C6H4F8N2P4 (space group P-1) was studied in r²SCAN+rVV10, where its electron mass (at 23° from [111]) equals 1.8 m_e, its electron mass (at 18° from [1−1−1]) equals 2.2 m_e and its electron mass (at 13° from [01−1]) equals 5.3 m_e.
AgAu2O4 (space group I41/a) was studied in r2SCAN meta-GGA, where its electron mass (in the ab plane) equals 3.3 m_e and its electron mass (along c) equals 8.8 m_e.
Within r²SCAN+U, MnTiO3 (space group Pnma) is found to have an electron mass (along a) of 1.3 m_e, an electron mass (along c) of 1.3 m_e and an electron mass (along b) of 1.3 m_e.
Na2PuCl5 (space group Cmcm) was studied in r²SCAN+rVV10, where its electron mass (along a) equals 5.7 m_e and its electron mass (along c) equals 20 m_e.
Cs2HgI2F2 (space group I4/mmm) was studied in r²SCAN+rVV10, where its electron mass (in the ab plane) equals 0.80 m_e and its electron mass (along c) equals 0.25 m_e.
Within r²SCAN+rVV10, C17H12N2O4 (space group P-1) is found to have an electron mass (along b) of 8.8 m_e.
Within r2SCAN meta-GGA, Mg2CdZn2S5 (space group I-4m2) is found to have an electron mass (in the ab plane) of 0.24 m_e and an electron mass (along c) of 0.24 m_e.
Within r2SCAN meta-GGA, GaAl3N4 (space group Cm) is found to have an electron mass (at 31° from the normal to the ab plane) of 0.28 m_e, an electron mass (along b) of 0.29 m_e and an electron mass (at 31° from a) of 0.30 m_e.
LaPuN3 (space group P-1) was studied in r2SCAN meta-GGA, where its electron mass (at 13° from [011]) equals 1.1 m_e, its electron mass (at 17° from [11−1]) equals 1.4 m_e and its electron mass (at 15° from [1−11]) equals 3.2 m_e.
Within r²SCAN+rVV10, KCuThSeS2 (space group Cmcm) is found to have an electron mass (along a) of 0.81 m_e, an electron mass (along b) of 1.4 m_e and an electron mass (along c) of 1.9 m_e.
Within r²SCAN+rVV10, LiMg2InTe4 (space group I-42m) is found to have an electron mass (in the ab plane) of 0.53 m_e and an electron mass (along c) of 0.72 m_e.
Within r²SCAN+rVV10, SrLaCuSeS2 (space group Cmcm) is found to have an electron mass (along a) of 0.46 m_e, an electron mass (along c) of 1.1 m_e and an electron mass (along b) of 1.4 m_e.
Fe6O7F5 (space group C2) was studied in r²SCAN+U, where its electron mass (along c) equals 0.76 m_e, its electron mass (along b) equals 1.1 m_e and its electron mass (along a) equals 12 m_e.
Rb2Hg(CO3)2 (space group C2/m) was studied in r2SCAN meta-GGA, where its electron mass (along b) equals 0.32 m_e, its electron mass (at 7° from the normal to the ab plane) equals 2.1 m_e and its electron mass (at 7° from a) equals 13 m_e.
Eu2TeI2 (space group R-3m) was studied in r²SCAN+rVV10, where its electron mass (in the ab plane) equals 0.38 m_e.
Within r2SCAN meta-GGA, Ca2ZnF6 (space group P21/c) is found to have an electron mass (at 14° from c) of 0.57 m_e, an electron mass (at 14° from the normal to the bc plane) of 0.59 m_e and an electron mass (along b) of 0.61 m_e.
Within r²SCAN+rVV10, Na3Bi3US8 (space group R-3m) is found to have an electron mass (in the ab plane) of 3.4 m_e and an electron mass (along c) of 44 m_e.
GeWF6 (space group R-3) was studied in r²SCAN+U, where its electron mass (in the ab plane) equals 14 m_e.
Ba2Fe2As2N (space group C2/m) was studied in r2SCAN meta-GGA, where its electron mass (at 7° from the normal to the ab plane) equals 0.89 m_e, its electron mass (along b) equals 1.8 m_e and its electron mass (at 7° from a) equals 1.9 m_e.
ZnNiAl4O8 (space group R3m) was studied in r²SCAN+U, where its electron mass (in the ab plane) equals 12 m_e.
Within r²SCAN+rVV10, CeCl6F2 (space group P-1) is found to have an electron mass (at 3° from b) of 14 m_e.
CsGd2CuTeS3 (space group Cmcm) was studied in r²SCAN+rVV10, where its electron mass (along a) equals 0.28 m_e, its electron mass (along b) equals 0.87 m_e and its electron mass (along c) equals 1.8 m_e.
Within r²SCAN+U, NaFe(SeO4)2 (space group C2/m) is found to have an electron mass (along a) of 4.6 m_e and an electron mass (along b) of 10 m_e.
Within r2SCAN meta-GGA, Ca2YNpO6 (space group R3) is found to have an electron mass (in the ab plane) of 15 m_e and an electron mass (along c) of 16 m_e.